| crystal | space group | functional | remark | mixing enthalpy with respect to R3m TiCuAl5 and R3m TiNiAl5 [meV per atom] |
|---|---|---|---|---|
| Al10NiCuTi2 | Pm | r²SCAN | doubtful: it includes the strain energy of another functional's geometry | 2.093 |